Simulation summary

tetragonal AgCuCdSiS4 (space group I-4, tetragonal) was studied in r2SCAN, where its ε_elec from r2SCAN equals 6.46. NaLaSe2 (space group R-3m) was studied in r2SCAN, where its ε_elec from r2SCAN equals 5.37. Within r2SCAN, zinc silicate-III is found to have an ε_elec from r2SCAN of 3.01. GeOF2 (space group Pnma) was studied in r2SCAN, where its ε_elec from r2SCAN equals 2.60. CaBi2Ta2O9 (space group Cmc21) was studied in r2SCAN, where its ε_elec from r2SCAN equals 5.19. Within r2SCAN, tetragonal AlC2P (space group I-42d, tetragonal) is found to have an ε_elec from r2SCAN of 6.96. tetragonal Ba4BiGaSb2O12 (space group P4/m, tetragonal) was studied in r2SCAN, where its ε_elec from r2SCAN equals 4.88. Within r2SCAN, tetragonal YAgTe2 (space group P-421m, tetragonal) is found to have an ε_elec from r2SCAN of 9.56. tetragonal Ga(NO2)(NO3)4 (space group I-4, tetragonal) was studied in r2SCAN, where its ε_elec from r2SCAN equals 2.45. Within r2SCAN, Na3BiSe3 (space group Pnma) is found to have an ε_elec from r2SCAN of 5.48. monoclinic Ca2YSbO6 (space group P21/c, monoclinic) was studied in r2SCAN, where its ε_elec from r2SCAN equals 3.70. Within r2SCAN, ZnAl2GeN4 (space group I-42m) is found to have an ε_elec from r2SCAN of 4.86. Within r2SCAN, monoclinic Cu2Al2Te3Se (space group C2, monoclinic) is found to have an ε_elec from r2SCAN of 8.25. orthorhombic Na2CuP (space group Cmcm, orthorhombic) was studied in r2SCAN, where its ε_elec from r2SCAN equals 8.81. Within r2SCAN, orthorhombic lanthanum sulfide (La2S3) (space group Pnma, orthorhombic) is found to have an ε_elec from r2SCAN of 6.89. In the lab, La2S3 (γ, Th3P4-defect structure, I-43d) shows an electronic permittivity of 7. Within r2SCAN, orthorhombic NaTaO3 (space group Pnma) is found to have an ε_elec from r2SCAN of 4.75.